Computed values

Calculations on La4Ga6O15 [Ima2] (at 300 K) with DFT (r2SCAN) yield a lattice thermal conductivity (a) of 1.2 W/(m K), a lattice thermal conductivity (b) of 1.4 W/(m K) and a lattice thermal conductivity (c) of 1.1 W/(m K).